First-principles data

CoRuNi16 [C2/m] by HSE06 (remark: doubtful: the run may have ended in a false, metastable or unconverged electronic or spin state) → magnetization M 0.99 μ_B/atom
Cu2Co8NbTa [No. 115], superlattice with 2/2 periodicity by r2SCAN → N(E) within ~0.4 eV of EF 0.955 states/eV per atom, spin polarisation in the vicinity of the Fermi level -50.83 %, largest local magnetic moment (spin contribution) 1.620 μB